{"formula": "Mg5 O6 V1", "sg": "P2/m", "xc": "r²SCAN+U", "unit-cell volume (12 atoms) [Å³]": 113.2}
{"formula": "O5 Pb3 Ti1", "sg": "P1", "xc": "r²SCAN", "unit-cell volume (18 atoms) [Å³]": 337.5}
{"formula": "Ni1 Pt1", "sg": "Pm-3m", "xc": "rSCAN", "unit-cell volume [Å³]": 25.90, "number of atoms in the cell": 2}
{"formula": "B2 K1 Na1 O4", "sg": "Pmn21", "xc": "HSE", "unit-cell volume [Å³]": 222.9, "number of formula units Z": 2}
{"formula": "N1 Nb4 P3", "sg": "P63/mmc", "xc": "r²SCAN+rVV10", "unit-cell volume (Z = 4) [Å³]": 464.3}
{"formula": "Ge3 O12 Sc4", "sg": "P-1", "xc": "r²SCAN", "unit-cell volume (19 atoms) [Å³]": 197.4, "volume per atom [Å³]": 10.39}
{"formula": "NaGe2", "sg": "P-3m1", "xc": "r²SCAN", "unit-cell volume [Å³]": 69.83, "number of formula units Z": 1}
{"formula": "C2 La1 W1", "sg": "Cmcm", "xc": "r²SCAN", "unit-cell volume (Z = 4) [Å³]": 259.7, "volume per atom [Å³]": 16.23}